Calculated properties

compound & space group & system & functional & remark & substitutional energy [eV] \\
\hline
tetragonal LaAgOSe & No. 129 & Cd incorporated on the Ag sublattice, 1-in-8 replacement & PET-OMAD-S (machine-learned potential) & doubtful: it relaxed to a cell whose proportions differ from the given one's by over 8% & 0.21 \\
Ti5Si3 & P63/mcm & Pb substituting for Ti (8-fold site), 1 in 30 & PET-MAD-S 1.6 (machine-learned potential) & - & 3.97 \\
cubic VMoMn$_4$ & No. 216 & Fe incorporated on the Mn sublattice, 1-in-16 replacement & DFT-HSE06 & doubtful: it includes the strain energy of another functional's geometry & -0.12 \\
Ba2LaRuO6 & #148 & F incorporated on the O sublattice (F(O)), 1-in-18 replacement & DFT-PBEsol & not the ground state & -1.32 \\
monoclinic NaPb$_2$O$_6$I & No. 14 & P incorporated on the O sublattice (site 1 of 3), 1-in-24 replacement & DFT-r2SCAN & - & 4.92 \\
magnesium metasilicate perovskite & - & S incorporated on the O sublattice (4-fold site), 1-in-24 replacement & MACE-MPA-0 (machine-learned potential) & - & 6.23 \\
α′-Ag3In & Pm-3m & Bi substituting for In, 1 in 8 & DFT-r2SCAN & doubtful & 0.67 \\
CaF2-type cobalt disilicide & - & Mg incorporated on the Si sublattice, 1-in-16 replacement & DFT (LDA) & doubtful: it includes the strain energy of another functional's geometry & 1.50 \\
rhombohedral Gd$_3$YO$_6$ & No. 148 & Pb incorporated on the Y sublattice (site 2 of 2), 1-in-4 replacement & DFT-PBEsol & - & 7.28 \\
hexagonal Y$_2$PtSi$_3$ & No. 191 & Ni incorporated on the Pt sublattice, 1-in-4 replacement & PET-OMat-S (machine-learned potential) & - & 0.91 \\
orthorhombic MgZnSn & No. 36 & In incorporated on the Zn sublattice, 1-in-8 replacement & DFT-PBEsol & doubtful: it relaxed to a cell whose proportions differ from the given one's by over 8% & 0.39 \\
Ti5Te4 & I4/m & Zr substituting for Ti (7-fold site), 1 in 15 & TM & doubtful: it includes the strain energy of another functional's geometry & -0.15 \\
laitakarite (Bi4Se3) & R-3m & Cl substituting for Se (3-fold site), 1 in 12 & PET-MAD-S 1.6+D3(BJ) (machine-learned potential) & - & -0.06 \\
rhombohedral Mg$_4$Pt$_2$PdAu & No. 166 & Cu incorporated on the Pt sublattice, 1-in-8 replacement & DFT-PBEsol & - & 1.49 \\
tetragonal MgTiCu$_4$In$_2$ & No. 123 & Pd incorporated on the Cu sublattice, 1-in-16 replacement & DFT-HSE06 & - & -1.35 \\
BaCaMgAu2 & I-4m2 & Cd substituting for Mg, 1 in 5 & AM05 & doubtful: it includes the strain energy of another functional's geometry & -0.11 \\
LaPd4P2 & P42/mnm & As substituting for P, 1 in 8 & PET-OMAD-S (machine-learned potential) & - & 0.36 \\
ScS & P63/mmc & In substituting for Sc, 1 in 16 & SOGGA & - & 4.37 \\
triclinic ordered Cd$_{0.625}$Hg$_{0.375}$Se$_{0.75}$Te$_{0.25}$ & No. 1 & Bi incorporated on the Te sublattice (next to 2 Cd and 2 Hg), 1-in-4 replacement & DFT (LDA) & doubtful: it includes the strain energy of another functional's geometry & 1.44 \\
hexagonal Sc$_4$InC$_2$S & No. 187 & Si incorporated on the In sublattice, 1-in-4 replacement & DFT (LDA) & doubtful: it includes the strain energy of another functional's geometry & 0.34 \\
orthorhombic K$_2$H$_2$AlOF$_5$ & No. 63 & In incorporated on the Al sublattice, 1-in-4 replacement & DFT-PBEsol & - & 4.59 \\
Cd5S3Se2 & C2 & In substituting for Cd (site 1 of 3), 1 in 15 & MS1 & doubtful: it includes the strain energy of another functional's geometry & 0.90 \\
Cs2PdSb2 & C2/c & Ag substituting for Pd, 1 in 6 & DFT-PBEsol & - & 0.93 \\
La2Rh4GaSn3 & C222 & Bi substituting for Sn (4-fold site), 1 in 9 & BEEF-vdW & doubtful: it includes the strain energy of another functional's geometry & 0.60 \\